formula  space group  system  theory  formation energy with Fermi level in mid gap [eV]
monoclinic Ca4Si2O7F2  P2_1/c  Dy incorporated on the Ca sublattice (Dy_Ca), Wyckoff site 4e at 0.03, 0.08, 0.32, growth conditions giving the lowest defect formation energy  r2SCAN with HSE06 band edges  -1.07